Simulation summary

r²SCAN predicts that Pd5Pt2In2 (space group C2/m) has a Pd 4d orbital occupancy per atom of 9.3, a Pd 4d-band center vs. EF (occupied states) of -2.64 eV, a Pt 5d orbital occupancy per atom of 9.1, a Pt 5d-band center vs. EF (occupied states) of -2.83 eV, an In 5s orbital occupancy per atom of 1.0 and an In 5s-band center vs. EF (occupied states) of -6.72 eV.
r²SCAN gives BaLuIO6 (space group P312) a hole effective mass mh* in the (001) plane of 8.0 m₀ and a hole eff. mass (c direction) of 12 m₀.
r²SCAN gives IrAsS (space group Pca2_1) an Ir 5d orbital occupancy per atom of 7.9, a normalized first moment of the occupied Ir 5d projected density of states about the VBM of -2.43 eV, an As 4s orbital occupancy per atom of 1.6, a normalized first moment of the occupied As 4s projected density of states about the VBM of -10.73 eV, an As 4p orbital occupancy per atom of 3.3 and a normalized first moment of the occupied As 4p projected density of states about the VBM of -3.56 eV.
r2SCAN with HSE06 band edges predicts that Zn_In in stannite CuZn2InS4 (space group I-42m) (in the growth that favours it most) (remark: further charges may be stable) has a midgap formation energy of 0.15 eV.
r2SCAN+rVV10 gives AgPoBr4 (space group Cccm) a ΔEf of -0.42 eV per atom.
r²SCAN predicts that a Cu2MgSiSeS3(11-2) slab (space group Cm) (Cu termination above S and, on the other side, Se termination above Si) has an average surface formation energy of 0.59 J/m2, an E_CBM − ESS (lowest unoccupied surface state) of 0.65 eV and an average isotropic surface stress (positive = tensile) of 0.3 N/m.
r²SCAN predicts that Pd9Si2 (space group Pnma) has an incompressibility of 178 GPa.
r2SCAN with HSE06 band edges gives F_O in double perovskite strontium magnesium molybdenum oxide (space group I4/m) (site 8h at 0.22 0.29 0) (remark: further charges may be stable) a zero-phonon line energy E_ZPL for capture of a hole by the defect with charge 0 of 2.88 eV, a lattice reorganization energy λ (h⁺ capture, initial q = 0) of 0.85 eV, a ⟨ħω⟩ (h⁺ capture, initial q = 0) of 79 meV, a HR factor S, lower limit (h⁺ capture, charge state 0) of 10.8, a classical barrier for nonradiative hole capture in charge state 0 of 1.22 eV and an emission peak energy for radiative hole capture in charge state 0 of 2.03 eV.